crystal  symmetry  method  result
SrCO3  R3m  HSE06  unit cell volume (hexagonal axes, Z = 3) 197.1 Å³
rhombohedral Pb₃GeS₃Se  R3m  PET-MAD-S 1.6 (machine-learned potential)  unit cell volume (hexagonal axes) 615.9 Å³; number of formula units Z 3
monoclinic ordered Mg₀.₅Zn₀.₅Se  Cm  PBE  unit cell volume (16 atoms) 403.3 Å³
monoclinic HfSSe  P2/m  LDA  unit cell volume 131.9 Å³; number of formula units Z 2
K2GeAs2  Ibam  r²SCAN  unit cell volume (20 atoms) 617.5 Å³; volume per atom 30.88 Å³
cubic LiZnP  F4̄3m  PBE  unit cell volume (12 atoms) 189.8 Å³
1T-ZrTe₂  -  optB86b-vdW  unit cell volume (Z = 1) 89.22 Å³; volume per atom 29.74 Å³
tetragonal ordered Mg₀.₂₅Cd₀.₂₅Zn₀.₅Te  P4̄2m  r²SCAN  unit cell volume (8 atoms) 251.7 Å³
YHg2Al2  I4/mmm  PBEsol+SOC  unit cell volume 207.1 Å³; number of formula units Z 2; volume per atom 20.71 Å³
cubic ordered Ca₃Sn₀.₅Ge₀.₅O  Fm3̄m  PBE  unit cell volume (40 atoms) 890.4 Å³; volume per atom 22.26 Å³
tetragonal Ba₁₂Al₂Zn  I4/m  HSE06  unit cell volume 1588 Å³; number of atoms in the cell 30
orthorhombic ZnZrO₃  Pnma  optB88-vdW  unit cell volume 234.2 Å³; number of formula units Z 4